r2SCAN+rVV10 run on K2LiTmCl6 (P21/c) finished: V/N = 25.2 Å^3/atom
r2SCAN+rVV10 run on TaK3PoSe3 (R3m, No. 160) finished: V/N = 33.9 Å^3/atom
r²SCAN run on Mg2Hg5Te7 (R-3m, No. 166) finished: V/N = 27.9 Å^3/atom
r²SCAN run on TiHf2Li (P4/mmm, No. 123) finished: V/N = 19.9 Å^3/atom
PET-MAD-S 1.6 (machine-learned potential) run on BaAlGaSn2 (I-4m2) (remark: doubtful: it relaxed to a cell whose proportions differ from the given one's by over 8%) finished: V/N = 27.6 Å^3/atom
N12 run on In5Au3Ag3Sn (P3m1, No. 156) finished: V/N = 22.6 Å^3/atom
r²SCAN run on AgZn6Al (P4/mmm) finished: V/N = 14.8 Å^3/atom
LDA run on GaIn5P3As3 (Cm, No. 8) finished: V/N = 25.3 Å^3/atom